{"compound": "C7H5BrClNO2", "space_group": "P1", "method": "r2SCAN+rVV10", "conventional cell volume [Å³]": 409.7, "number of formula units Z": 2}
{"compound": "Be3 Ti1", "space_group": "#166", "method": "DFT-r2SCAN", "conventional cell volume (hexagonal axes) [Å³]": 367.9, "number of atoms in the cell": 36}
{"compound": "Mg4Hg3P2", "space_group": "I4/mmm", "method": "DFT-r2SCAN", "conventional cell volume [Å³]": 385.6, "number of atoms in the cell": 18, "volume per atom [Å³]": 21.42}
{"compound": "Ga6 O12 S1 Sr4", "space_group": "#217", "method": "DFT-r2SCAN", "conventional cell volume [Å³]": 860.8, "number of atoms in the cell": 46, "volume per atom [Å³]": 18.71}
{"compound": "Ge1 Si7", "space_group": "#121", "method": "DFT-PBE", "conventional cell volume [Å³]": 334.2, "number of formula units Z": 2, "volume per atom [Å³]": 20.89}
{"compound": "CdI2-type vanadium(II) chloride", "space_group": "#164", "method": "BEEF-vdW", "conventional cell volume (3 atoms) [Å³]": 69.60}
{"compound": "orthorhombic silver indium sulfide", "method": "DFT-r2SCAN", "conventional cell volume [Å³]": 394.2, "number of formula units Z": 4, "volume per atom [Å³]": 24.64}
{"compound": "CdAlSbSe", "space_group": "R3m", "method": "DFT-r2SCAN", "conventional cell volume (hexagonal axes) [Å³]": 348.6, "number of atoms in the cell": 12}
{"compound": "O8 Sr6 Zr1", "space_group": "#225", "method": "rigid-ion Morse (force field)", "conventional cell volume [Å³]": 1063, "number of atoms in the cell": 60}
{"compound": "Hg1 Mg1 Pb2 Se4", "space_group": "#121", "method": "DFT-HSE06", "conventional cell volume [Å³]": 537.5, "number of formula units Z": 2, "volume per atom [Å³]": 33.60}
{"compound": "Ca1 Cu1 La1 Pd1", "space_group": "#6", "method": "DFT-r2SCAN", "conventional cell volume (4 atoms) [Å³]": 98.05}
{"compound": "zinc-blende hafnium nitride", "method": "DFT-PBE", "conventional cell volume (Z = 4) [Å³]": 118.5}
{"compound": "Al6 B1", "space_group": "#148", "method": "DFT-r2SCAN", "conventional cell volume (hexagonal axes) [Å³]": 617.4, "number of atoms in the cell": 42}
{"compound": "RhPS", "space_group": "P213", "method": "DFT-PBEsol", "conventional cell volume [Å³]": 178.4, "number of atoms in the cell": 12}
{"compound": "Al15Ti8IrO40", "space_group": "P1", "method": "DFT-HSE06", "conventional cell volume [Å³]": 654.1, "number of formula units Z": 1}
{"compound": "Nb1 O3 Sb2", "space_group": "#123", "method": "MACE-MPA-0 (machine-learned potential)", "conventional cell volume (6 atoms) [Å³]": 92.04}